Calculated properties

At the a search for surface states (r2SCAN) level, In<sub>3</sub>TaO<sub>7</sub> [P-1] (remark: the crystal distorts in a learned potential) shows a theoretical surface E<sub>g</sub> with a semi-local functional of 2.04 eV.
According to a search for surface states (r2SCAN), BeSi4O9 [P-1] (remark: may differ on a face or cut of like energy) has a theoretical surface E<sub>g</sub> with a semi-local functional of 6.30 eV.